First-principles data

Cu3As (I-43d) | r2SCAN meta-GGA | mean linear thermal expansion at 300 K in the full quasi-harmonic approximation by r2SCAN 20.3 10⁻⁶/K | share of the positive part of the expansion at 300 K that modes with a negative Grüneisen parameter cancel, by r2SCAN 0.00 % | product of Young's modulus and the square of r2SCAN's mean linear expansion at 300 K 36.6 J/(m³ K²)